orthorhombic Ba<sub>3</sub>GeO<sub>4</sub> (Pmn2<sub>1</sub>), p-type carriers
functional: r2SCAN with spin–orbit coupling
maximum power factor divided by relaxation time at 300 K with a Seebeck coefficient magnitude of at least 100 μV/K: 11 ×10¹⁰ W/(m K² s)